Calculated properties

r²SCAN+rVV10 gives orthorhombic C<sub>6</sub>H<sub>12</sub>Cl<sub>4</sub>Hg<sub>2</sub>N<sub>4</sub> [Fddd, #70] a hole density-of-states effective mass of 10 mₑ, an effective density of states for holes at T = 300 K of 8.1e+20 per cm³ and a valence-band separation E<sub>v1</sub> − E<sub>v2</sub> of 0.00 eV.
r²SCAN+rVV10 gives SrN2Br2 [C2/m] a hole density-of-states effective mass of 12 mₑ, an effective density of states for holes at T = 300 K of 1e+21 per cm³ and a valence-band separation E<sub>v1</sub> − E<sub>v2</sub> of 0.07 eV.
r²SCAN+rVV10 gives orthorhombic SbTeO<sub>3</sub>Cl [Pnma, #62] a hole density-of-states effective mass of 3.6 mₑ, an effective density of states for holes at T = 300 K of 1.7e+20 per cm³ and a valence-band separation E<sub>v1</sub> − E<sub>v2</sub> of 0.00 eV.
r²SCAN+U+rVV10 predicts that monoclinic lithium manganese bromide (LiMnBr<sub>3</sub>) [P2<sub>1</sub>/m, #11] has a hole density-of-states effective mass of 2.8 mₑ, an effective density of states for holes at T = 300 K of 1.2e+20 per cm³ and a ΔE to next VB (same spin) of 0.15 eV.
r²SCAN+rVV10 predicts that monoclinic TlH<sub>3</sub>Se [P2<sub>1</sub>/c, #14] has a hole density-of-states effective mass of 3.1 mₑ, an effective density of states for holes at T = 300 K of 1.3e+20 per cm³ and a valence-band separation E<sub>v1</sub> − E<sub>v2</sub> of 0.30 eV.